First-principles data

r2SCAN+rVV10 predicts that zinc indium selenide [#156] has a m*_e (∥ layers) of 0.10 mₑ, a DOS effective mass m_d* of the conduction band of 0.091 mₑ, a N_c at 300 K of 6.9e+17 per cm³, a spacing of the two lowest CBs of 1.39 eV, a hole effective mass m_h* of 0.75 mₑ and a m*_DOS,h of 2.1 mₑ.
r2SCAN+rVV10 predicts that C10H8Cl2N2OPb [C2] has a m*_e (∥ layers) of 5.6 mₑ, a DOS effective mass m_d* of the conduction band of 4.8 mₑ, a N_c at 300 K of 2.6e+20 per cm³, a spacing of the two lowest CBs of 0.03 eV, a hole effective mass m_h* of 13 mₑ and an in-plane hole effective mass of 8.5 mₑ.
r2SCAN+rVV10 predicts that F6 Sn2 Zn1 [#12] has a m*_e (∥ layers) of 0.78 mₑ, a DOS effective mass m_d* of the conduction band of 1.0 mₑ, a N_c at 300 K of 2.6e+19 per cm³, a spacing of the two lowest CBs of 0.94 eV, a hole effective mass m_h* of 4.8 mₑ and an in-plane hole effective mass of 5.0 mₑ.
r2SCAN+U+rVV10 gives Cl2 Mn1 O1 Sn1 [#63] a m*_e (∥ layers) of 0.56 mₑ, a DOS effective mass m_d* of the conduction band of 1.0 mₑ, a N_c at 300 K of 2.7e+19 per cm³, an energy distance to the next-lowest conduction band with the same spin orientation of 0.05 eV, a hole effective mass m_h* of 1.8 mₑ and an in-plane hole effective mass of 1.6 mₑ.